Simulation summary

HfPtCuGa (No. 216) was studied in DFT (r2SCAN), where its ωp equals 3.27 eV, its r.m.s. Fermi speed equals 4.59 ×10⁵ m/s and its ρλ equals 21.7 ×10⁻¹⁶ Ω m².
Within MACE-MPA-0 (machine-learned potential), LaFe2Pb (No. 194) is found to have a second-order elastic constant C44 of 16.17 GPa, a νH of 0.342, a longitudinal wave speed cL in a polycrystal of 3.103 km/s, a polycrystalline transverse sound velocity of 1.522 km/s and a Debye characteristic temperature from elastic data of 179.8 K.
Within BLYP, VRh (No. 221) is found to have a calculated energy gap of 0.00 eV.
The (4-1-32) facet of LiSbS2 (No. 148) (a half layer of Li6Sb6S10 termination above S) was studied in DFT (r2SCAN), where its calculated surface bandgap Eg equals 0.30 eV.
BiNiO4 (No. 109) was studied in r2SCAN+U, where its largest atom-resolved magnetic moment equals 1.17 Bohr magnetons, its μ0M equals 0.17 T and its ferromagnetic stabilization energy relative to the lowest competing magnetic order equals 39 meV per magnetic atom.
BaLa2In2Se7 (Pbam) was studied in rev-vdW-DF2, where its heat of formation equals -1.48 eV per atom.
Ge3Se4O2 (No. 1) ((010)-plane biaxial strain: +1.2%) was studied in evGW0@PBEsol, where its calculated lowest direct bandgap equals 2.715 eV.
Within LDA (VWN), SrHfF6 (No. 225) is found to have a calculated lowest direct bandgap of 7.062 eV.